| Crystal | Symmetry | System | Method | Remark | Result |
|---|---|---|---|---|---|
| monoclinic CsNaZn₃O₄ | Cm | - | EV93 | - | reciprocal of the direction-averaged inverse hole effective mass 1.490 m₀ |
| monoclinic Ag₂CdSiTe₂Se₂ | C2 | F_Se center, in the growth environment that most promotes this defect | r2SCAN+rVV10 with HSE06 band edges | further charges may be stable | defect formation energy with E_F halfway between the VBM and CBM 1.34 eV |